Cu4MnS7Si2 (space group C2), calculated at 300 K
functional: r²SCAN
median MFP of heat-carrying phonons: 160 nm
thermal-conductivity-weighted median phonon group velocity: 3.0 km/s
median relaxation time τ of the heat carriers: 43 ps

Zn3(AsO4)2 (space group P21/c), at 300 K
functional: r²SCAN
median MFP of heat-carrying phonons: 6.7 nm
thermal-conductivity-weighted median phonon group velocity: 2.3 km/s
median relaxation time τ of the heat carriers: 3.2 ps

CuF6Ge (space group P-1), calculated at 600 K
functional: r²SCAN
median MFP of heat-carrying phonons: 5.6 nm
thermal-conductivity-weighted median phonon group velocity: 2.5 km/s
median relaxation time τ of the heat carriers: 2.0 ps

La2Ni2O5 (space group P42/m), at 600 K
functional: r²SCAN+U
median MFP of heat-carrying phonons: 27 nm
thermal-conductivity-weighted median phonon group velocity: 3.0 km/s
median relaxation time τ of the heat carriers: 8.4 ps

LuO6V2 (space group P-1), calculated at 600 K
functional: r²SCAN+U
median MFP of heat-carrying phonons: 15 nm
thermal-conductivity-weighted median phonon group velocity: 2.8 km/s
median relaxation time τ of the heat carriers: 5.1 ps

ErSeI (space group Pmmn), at 300 K
functional: r²SCAN+rVV10
median MFP of heat-carrying phonons: 16 nm
thermal-conductivity-weighted median phonon group velocity: 1.5 km/s
median relaxation time τ of the heat carriers: 12 ps

CaMg2N2 (space group P-3m1), calculated at 300 K
functional: r²SCAN
median MFP of heat-carrying phonons: 26 nm
thermal-conductivity-weighted median phonon group velocity: 5.3 km/s
median relaxation time τ of the heat carriers: 4.9 ps

Al2O7Sm2Sr (space group I4/mmm), calculated at 300 K
functional: r²SCAN
median MFP of heat-carrying phonons: 16 nm
thermal-conductivity-weighted median phonon group velocity: 3.5 km/s
median relaxation time τ of the heat carriers: 5.0 ps

CoFeO5P (space group Pnma), calculated at 300 K
functional: r²SCAN+U
median MFP of heat-carrying phonons: 22 nm
thermal-conductivity-weighted median phonon group velocity: 3.3 km/s
median relaxation time τ of the heat carriers: 5.6 ps

BeS (space group P63mc), calculated at 600 K
functional: r²SCAN
median MFP of heat-carrying phonons: 66 nm
thermal-conductivity-weighted median phonon group velocity: 4.6 km/s
median relaxation time τ of the heat carriers: 15 ps

Mg4MnSTe4 (space group I-4), calculated at 300 K
functional: r²SCAN+rVV10
median MFP of heat-carrying phonons: 200 nm
thermal-conductivity-weighted median phonon group velocity: 2.1 km/s
median relaxation time τ of the heat carriers: 85 ps

BBaBiO4 (space group P21/m), calculated at 600 K
functional: r²SCAN
median MFP of heat-carrying phonons: 6.1 nm
thermal-conductivity-weighted median phonon group velocity: 1.9 km/s
median relaxation time τ of the heat carriers: 3.2 ps

CaLa2Te4 (space group I-42d), calculated at 600 K
functional: r²SCAN+rVV10
median MFP of heat-carrying phonons: 4.7 nm
thermal-conductivity-weighted median phonon group velocity: 1.8 km/s
median relaxation time τ of the heat carriers: 2.4 ps

Pt2Te3 (space group R-3m), calculated at 300 K
functional: r²SCAN+rVV10
median MFP of heat-carrying phonons: 47 nm
thermal-conductivity-weighted median phonon group velocity: 1.7 km/s
median relaxation time τ of the heat carriers: 23 ps

cordierite (Al4Mg2O18Si5), calculated at 600 K
functional: r²SCAN
median MFP of heat-carrying phonons: 33 nm
thermal-conductivity-weighted median phonon group velocity: 4.1 km/s
median relaxation time τ of the heat carriers: 7.2 ps

MnV2Se2S2 (space group C2/m), at 300 K
functional: r²SCAN
median MFP of heat-carrying phonons: 21 nm
thermal-conductivity-weighted median phonon group velocity: 2.8 km/s
median relaxation time τ of the heat carriers: 7.4 ps